We ran r2SCAN+rVV10 on LiZn2ScS4 in P-3m1, No. 164 and found that its unit cell volume is 149.9 Å³ and its number of atoms in the cell is 8. When Cu4AlSi in P-6m2, No. 187 is calculated with PBEsol, the unit cell volume (6 atoms) is 73.36 Å³. When TiO2 in C2, No. 5 is calculated with PBEsol, the unit cell volume is 593.2 Å³ and the number of formula units Z is 8. When Ti4MnTl2 in I4/mcm, No. 140 is calculated with PBE, the unit cell volume is 554.4 Å³, the number of formula units Z is 4 and the volume per atom is 19.80 Å³. When BiInGa2O6 in R3, No. 146 is calculated with PBE, the unit cell volume (hexagonal axes, 30 atoms) is 372.7 Å³ and the volume per atom is 12.42 Å³. We ran PET-OMAD-S (machine-learned potential) on MgTl2HfTe4 in P4/nbm, No. 125 and found that its unit cell volume is 501.8 Å³ and its number of formula units Z is 2. When InGaN2 in Pmn21, No. 31 is calculated with PBE, the unit cell volume is 110.2 Å³, the number of formula units Z is 2 and the volume per atom is 13.77 Å³. We ran r2SCAN+rVV10 on CsTaO3 in R3m, No. 160 and found that its unit cell volume (hexagonal axes, Z = 3) is 216.6 Å³ and its volume per atom is 14.44 Å³. When Cu2Ga2Se3Te in C2, No. 5 is calculated with HSE06, the unit cell volume is 375.6 Å³ and the number of atoms in the cell is 16. We ran PBEsol on PtS in P42/mmc, No. 131 and found that its unit cell volume is 73.28 Å³ and its number of atoms in the cell is 4. When SnV2Te4 in C2/m, No. 12 is calculated with PET-OMat-S (machine-learned potential), the unit cell volume (14 atoms) is 368.4 Å³. We ran PBEsol on YScIn2N4 in I-4m2, No. 119 and found that its unit cell volume (16 atoms) is 203.7 Å³. We ran r2SCAN on Hg2SnSiP4 in I-4, No. 82 and found that its unit cell volume is 371.7 Å³ and its number of atoms in the cell is 16. When Pb2AcUS6 in R3, No. 146 is calculated with r2SCAN+rVV10, the unit cell volume (hexagonal axes, 30 atoms) is 860.7 Å³. When Mg4N2Se in Cmcm, No. 63 is calculated with PET-OMat-S (machine-learned potential), the unit cell volume is 400.8 Å³ and the number of formula units Z is 4. We ran optB86b-vdW on RhPtCu4 in P4/mmm, No. 123 and found that its unit cell volume is 76.30 Å³ and its number of formula units Z is 1.